Calculated properties

DFT (r2SCAN) run on Cs40Na10CrAg9Bi20 (P-1) finished: cell volume = 3769 Å³, number of formula units Z = 1, volume per atom = 47.11 Å³
DFT (r2SCAN) run on Sc3AgC (Imma) finished: cell volume (20 atoms) = 364.6 Å³
hybrid DFT (HSE06) run on Zr2NiGeSi (C2/m) finished: cell volume (20 atoms) = 325.6 Å³
EAM (force field) run on Co2PtCu4 (R3m) finished: cell volume (hexagonal axes, Z = 3) = 252.7 Å³
DFT-PBEsol run on Magnéli phase V8O15 finished: cell volume (Z = 2) = 448.6 Å³
DFT-PBEsol run on SrMgAg2Al2 (C2/m, no. 12) finished: cell volume = 262.5 Å³, number of atoms in the cell = 12
DFT-PBE run on CuAlAsBr (I212121) finished: cell volume (Z = 4) = 412.9 Å³
DFT (r2SCAN) run on RbHf2(AsO4)3 (R-3c, no. 167) finished: cell volume (hexagonal axes, 108 atoms) = 1754 Å³
MS0 run on silicon mononitride (Pnnm, no. 58) finished: cell volume (Z = 4) = 99.69 Å³
DFT (LDA) run on rutile magnesium fluoride (P42/mnm, no. 136) finished: cell volume (6 atoms) = 62.53 Å³
DFT-PBE run on HfTiV2O8 (Pm, no. 6) finished: cell volume = 206.9 Å³, number of formula units Z = 1, volume per atom = 17.24 Å³
DFT (r2SCAN) run on NaSrYH6 (P-6, no. 174) finished: cell volume = 111.6 Å³, number of atoms in the cell = 9
DFT-PBE run on HfZrNO (R3m, no. 160) finished: cell volume (hexagonal axes, Z = 3) = 143.9 Å³
DFT (r2SCAN) run on CrNiAs (P-62m, no. 189) finished: cell volume = 121.2 Å³, number of atoms in the cell = 9
DFT (r2SCAN) run on Hf3Fe4Al (P4/mmm) finished: cell volume = 119.7 Å³, number of atoms in the cell = 8, volume per atom = 14.96 Å³
PET-OMat-S (machine-learned potential) run on YHf2V (Pmm2, no. 25) finished: cell volume (4 atoms) = 89.67 Å³
HSE06+D3 run on GdRh2 (Fd-3m) finished: cell volume = 403.4 Å³, number of formula units Z = 8
PET-MAD-S 1.6 (machine-learned potential) run on Sc5Pb4 (C2/m) finished: cell volume (Z = 2) = 435.4 Å³
r2SCAN+rVV10 run on BaPb2F6 (P-3m1) finished: cell volume (9 atoms) = 160.9 Å³
MACE-MPA-0 (machine-learned potential) run on PbZn4S4Se (R3m, no. 160) finished: cell volume (hexagonal axes, Z = 3) = 703.3 Å³
PET-OMat-S (machine-learned potential) run on Mn2Co2N (P4/mmm, no. 123) finished: cell volume = 53.30 Å³, number of atoms in the cell = 5
DFT (r2SCAN) run on Co3FeO4 (Pm-3m, no. 221) finished: cell volume (8 atoms) = 76.08 Å³
BEEF-vdW run on SnZnS2 (P3m1, no. 156) finished: cell volume (Z = 2) = 210.9 Å³, volume per atom = 26.36 Å³
DFT-PBEsol run on HgAs2 (Fmmm, no. 69) (remark: doubtful: two programs disagree under PBEsol) finished: cell volume (12 atoms) = 262.3 Å³